DFT results

Formula; Symmetry; Case; Theory; Remark; Result
monoclinic B4C(010)/trigonal Nd2O2S(01-11) stack; -; -; r²SCAN+rVV10 with HSE06 band edges; 4f levels left out; "valence offset (film less substrate) 1.39 eV; conduction offset (film less substrate) 1.28 eV"
Ag2ZnSiSSe3; Cm; -2.4% biaxial strain in the (001) plane; DFT (PBEsol); -; volume 22.4 Å³/atom
CrTeS4; P2/m, no. 10; temperature: 600 K; r²SCAN+rVV10; -; "cubic forces at classical thermal displacements percent of harmonic 21; four phonon percent of heat carrying phonons scattering 8; tunnelling percent of conductivity 3"
InAlBP3; Cm; -; DFT (PBEsol); -; formation energy -0.22 eV/atom